Compound & Space group & System & Method & Remark & Result \\
\hline
CuPt-ordered GaAlAs$_{2}$ & #160 & V$_{\mathrm{Al}}$, in the growth regime where the defect forms most readily & r2SCAN with HSE06 band edges & further charges may be stable & formation energy with Fermi level at valence band top (charge +1) 2.67 eV; formation energy with Fermi level at valence band top (charge 0) 3.67 eV; formation energy with Fermi level at valence band top (charge -1) 3.72 eV; formation energy with Fermi level at valence band top (charge -2) 4.58 eV; formation energy with Fermi level at valence band top (charge -3) 5.53 eV \\
PNF$_{2}$ & #36 & p-type transport & HSE06 with spin–orbit coupling & - & Seebeck coefficient at 600 K (doping 1e+18 per cm³) 852 μV/K; Seebeck coefficient at 600 K (doping 1e+19 per cm³) 654 μV/K; Seebeck coefficient at 600 K (doping 1e+20 per cm³) 456 μV/K; Seebeck coefficient at 600 K (doping 1e+21 per cm³) 258 μV/K \\
ScZrSe$_{3}$ & #12 & - & r²SCAN & - & absorption of a small sphere in water (400 to 700 nm) 8.4 μm²/μm³; absorption of a small sphere in water (700 to 1350 nm) 12 μm²/μm³ \\
Nd$_{2}$AlO$_{3}$N & #107 & - & r²SCAN & - & strongest Raman line 251 cm-1; strongest Raman line percent of area 25; strongest Raman line efficiency 160 ×10⁻⁹ per cm per sr; total Raman efficiency 660 ×10⁻⁹ per cm per sr; mean electronic permittivity 5.43 \\
CaGa$_{2}$Si$_{2}$ & #164 & - & r²SCAN & - & reflectance (450 nm) 56 %; reflectance (550 nm) 47 %; reflectance (633 nm) 49 %; reflectance (650 nm) 49 % \\
beta-BaCu$_{4}$S$_{3}$ & - & - & r²SCAN & has imaginary modes & static dielectric constant 21.5 \\
AlSiCN & P3m1 & - & r2SCAN+rVV10 & - & density 3.26 g/cm³; energy above competing phases 40 meV/atom; cohesive energy 6.23 eV/atom \\
anticotunnite lithium oxide & - & - & WC & - & calculated smallest direct gap 5.728 eV \\
Y3LuS3O4 & Amm2 & - & MACE-MPA-0 (machine-learned potential) & - & bulk modulus 95 GPa \\
FeRu$_{3}$Al$_{4}$ & #139 & recoil-free γ-ray resonance absorption by ruthenium-99 & r²SCAN & - & mean isomer shift against Ru metal -0.39 mm/s \\
Sc$_{4}$Ni$_{3}$Rh & #47 & - & r²SCAN & - & superconducting temperature at other mu star (0.10) 0.00 K; superconducting temperature at other mu star (0.16) 0.00 K \\
SrCuNpS$_{3}$ & #63 & - & r²SCAN & - & magnetic moment 0.67 μB/atom \\
PbAl(OH)$_{2}$F$_{3}$ & #2 & for T = 300 K & r2SCAN+rVV10 & - & lattice thermal conductivity (a) 3.1 W/(m K); lattice thermal conductivity (b) 2.3 W/(m K); lattice thermal conductivity (c) 2.8 W/(m K) \\
Tl2SI6 & Fm-3m & - & r2SCAN+rVV10 & - & energy above hull 132 meV/atom; cohesive energy 2.04 eV/atom; density 6.07 g/cm³; formation energy with spin-orbit coupling -0.170 eV/atom \\
Sn$_{4}$PbSe$_{5}$ & #87 & 8 GPa & GGA-PBEsol & without LO-TO splitting & highest zone-center phonon 156 cm-1 \\
HfZr$_{2}$Pd$_{4}$P$_{4}$ & #6 & - & r²SCAN & - & colour CIELAB (L*) 76; colour CIELAB (a*) -1; colour CIELAB (b*) 4; colour CIELAB (C*) 4 \\
NbCo4Al & F-43m & -1.5% uniaxial strain along [001] & SG4 & - & calculated band gap 0.00 eV \\
CdPaF$_{6}$ & #225 & - & r²SCAN & - & formation energy -3.46 eV/atom \\
Cr$_{2}$Ti$_{7}$O$_{17}$ & #2 & - & r2SCAN+U & - & elastic constant (C11) 327 GPa; elastic constant (C12) 141 GPa; elastic constant (C13) 148 GPa; elastic constant (C22) 397 GPa; elastic constant (C23) 126 GPa; elastic constant (C33) 398 GPa \\
Sc$_{3}$Ru$_{3}$GeP$_{2}$ & #189 & - & r²SCAN & - & quadrupole coupling size (Ru) 42.6 MHz; highest NQR line (Ru) 12.2 MHz; field gradient Vzz (Ge) -3.77 ×10²¹ V/m²; field gradient's asymmetry (Ge) 0.00; quadrupole coupling size (Ge) 17.9 MHz; highest NQR line (Ge) 2.98 MHz \\
K/BeTe(110) Schottky junction & - & - & r2SCAN with HSE06 band edges & this method failed a lab check: a barrier's change between two contacts on one III–V crystal; this method failed a lab check: a barrier's change between two nitrides or other such compounds on Si or Ge & electron barrier 0.766 eV; hole barrier 1.64 eV \\
Hf$_{16.67}$Si$_{16.67}$O$_{66.67}$ glass & - & Ce$_{\mathrm{Si}}$ & HSE & this method failed its lab check; a learned potential made the glass; the carrier often lies away from the defect & standard deviation over sites of the transition level above valence band (+1/0) 0.16 eV \\
GdRh2Si2 & I4/mmm & - & vdW-DF3-opt2 & - & formation energy -1.10 eV/atom \\
Ti$_{6}$BSe$_{2}$ & #189 & - & r²SCAN & - & states at the Fermi level 0.77 per eV per atom \\
BaAl$_{2}$Te$_{4}$ & #97 & - & r2SCAN+rVV10 & - & electron density of states mass 0.32 m_e; effective density of conduction states at 300 K 4.5e+18 per cm³; distance to the next conduction band 1.25 eV; hole mass 0.70 m_e; hole density of states mass 1.0 m_e; effective density of valence states at 300 K 2.6e+19 per cm³ \\
Li$_{5}$VO(PO$_{4}$)$_{2}$ & #72 & - & r2SCAN+U & - & field gradient Vzz (V) -7.01 ×10²¹ V/m²; field gradient's asymmetry (V) 0.68; quadrupole coupling size (V) 8.82 MHz; highest NQR line (V) 1.80 MHz; field gradient Vzz (P) 1.05 ×10²¹ V/m²; field gradient's asymmetry (P) 0.89 \\
NiSiN$_{2}$ & #131 & - & r²SCAN & - & formation energy -0.73 eV/atom \\
NaZnAl$_{2}$N$_{3}$ & #55 & - & r²SCAN & - & density 3.83 g/cm³; energy above competing phases 50 meV/atom; cohesive energy 4.38 eV/atom \\
Eu$_{2}$BN$_{2}$I & #11 & - & r²SCAN & - & elastic constant (C44) 11.6 GPa; elastic constant (C55) 15.6 GPa; elastic constant (C66) 19.7 GPa; elastic constant (C15) 4.5 GPa; elastic constant (C25) 4.5 GPa; elastic constant (C35) 3.0 GPa \\
SrZrSi$_{3}$O$_{9}$ & #188 & - & r²SCAN & - & electron Frohlich coupling 3.35; electron polaron binding 225 meV; electron polaron mass 1.7 m_e; hole Frohlich coupling 7.61; mean longitudinal polar phonon 64 meV \\
FeAlGe$_{2}$ & #136 & - & r²SCAN & - & density 5.82 g/cm³; energy above competing phases 275 meV/atom; cohesive energy 3.85 eV/atom; states at Fermi level 0.38 per eV per atom \\
V$_{3}$Rh/InAlAs$_{2}$(110) Schottky junction & - & - & r²SCAN & - & interface energy 0.96 J/m² \\